{"formula": "Cd5 O1 S4", "sg": "I-4m2, tetragonal", "xc": "AMSET without the carriers' screening of phonons (r²SCAN's bands fitted to HSE06's, with spin-orbit coupling)", "share of polar phonons in the pure crystal's scattering of electrons at 900 K [%]": 94, "ratio of the best axis's peak power factor with electrons at 900 K by AMSET to the worst axis's at that doping": 1.1, "peak power factor with electrons at 900 K by AMSET along the best axis [μW/(cm K²)]": 3.5, "conductivity with 10¹⁹ electrons per cm³ at 900 K by AMSET [S/cm]": 61, "mobility with 10¹⁹ electrons per cm³ at 900 K by AMSET [cm²/(V s)]": 38}